Computed values

Compound & Symmetry & Method & Result \\
\hline
S & R-3m & DFT (LDA) & unit-cell volume (hexagonal axes, 6 atoms) 116.0 Å³ \\
orthorhombic LaNdCo$_3$ & Cmc2$_1$ & DFT-r2SCAN & unit-cell volume 393.6 Å³; number of atoms in the cell 20 \\
tetragonal NiThO & P4/mmm & DFT-r2SCAN & unit-cell volume (Z = 4) 207.8 Å³ \\
cubic NaHgH$_3$ & Pm-3m & PET-MAD-S 1.6 (machine-learned potential) & unit-cell volume 61.85 Å³; number of atoms in the cell 5 \\
hexagonal Y$_3$Cu$_4$Ge$_2$ & P-62m & DFT-r2SCAN & unit-cell volume 164.7 Å³; number of formula units Z 1 \\
monoclinic Mg$_3$Zn$_3$S$_2$Se$_4$ & Cm & DFT-PBEsol & unit-cell volume (Z = 2) 553.4 Å³ \\
tetragonal Ti$_2$MoPt & P4/mmm & EAM (force field) & unit-cell volume 65.75 Å³; number of atoms in the cell 4 \\
YScInN3 & P3m1 & DFT-PBEsol & unit-cell volume 75.87 Å³; number of formula units Z 1; volume per atom 12.65 Å³ \\